First-principles data

- monoclinic Sr₂NdBiO₆ (space group P2₁/c): r²SCAN electron density-of-states effective mass 0.56 m₀, conduction band effective density of states Nc at 300 K 1e+19 cm⁻³, E_CB2 − E_CB1 0.31 eV, effective mass of a hole (m*h) 3.9 m₀, hole DOS effective mass 8.2 m₀, NV (300 K) 5.9e+20 cm⁻³
- monoclinic Sr₆AsN₂Cl₃ (space group C2/m): r2SCAN+rVV10 electron density-of-states effective mass 1.4 m₀, conduction band effective density of states Nc at 300 K 4.1e+19 cm⁻³, E_CB2 − E_CB1 0.37 eV, effective mass of a hole (m*h) 6.5 m₀, hole DOS effective mass 8.0 m₀, NV (300 K) 5.7e+20 cm⁻³
- triclinic C₁₀H₁₆MoN₆ (space group P-1): r2SCAN+rVV10 electron density-of-states effective mass 3.0 m₀, conduction band effective density of states Nc at 300 K 1.3e+20 cm⁻³, E_CB2 − E_CB1 0.27 eV, effective mass of a hole (m*h) 15 m₀, hole DOS effective mass 9.6 m₀, NV (300 K) 7.5e+20 cm⁻³
- Cu6TeSe2 (space group C2/c): r²SCAN electron density-of-states effective mass 0.43 m₀, conduction band effective density of states Nc at 300 K 7.1e+18 cm⁻³, E_CB2 − E_CB1 0.98 eV, effective mass of a hole (m*h) 0.50 m₀, hole DOS effective mass 0.92 m₀, NV (300 K) 2.2e+19 cm⁻³
- trigonal MnNpTiO₆ (space group P-31c): r2SCAN+U electron density-of-states effective mass 2.8 m₀, conduction band effective density of states Nc at 300 K 1.2e+20 cm⁻³, energy distance to the next-lowest conduction band with the same spin orientation 0.00 eV, E_CBM(opposite spin) − E_CBM 0.32 eV, effective mass of a hole (m*h) 5.4 m₀, hole DOS effective mass 7.8 m₀
- monoclinic KCoB₄O₆F₃ (space group P2₁/c): r2SCAN+U electron density-of-states effective mass 18 m₀, conduction band effective density of states Nc at 300 K 1.9e+21 cm⁻³, energy distance to the next-lowest conduction band with the same spin orientation 0.00 eV, E_CBM(opposite spin) − E_CBM 2.06 eV, hole DOS effective mass 21 m₀, NV (300 K) 2.4e+21 cm⁻³
- Cs₂LiCeBr₆ elpasolite: r2SCAN+U electron density-of-states effective mass 19 m₀, conduction band effective density of states Nc at 300 K 2e+21 cm⁻³, energy distance to the next-lowest conduction band with the same spin orientation 0.00 eV, E_CBM(opposite spin) − E_CBM 0.89 eV, hole DOS effective mass 23 m₀, NV (300 K) 2.7e+21 cm⁻³
- orthorhombic K₂SbO₂(PO₄) (space group Pnma): r²SCAN electron density-of-states effective mass 0.76 m₀, conduction band effective density of states Nc at 300 K 1.6e+19 cm⁻³, E_CB2 − E_CB1 0.19 eV, hole DOS effective mass 22 m₀, NV (300 K) 2.5e+21 cm⁻³, ΔE(VB1–VB2) 0.00 eV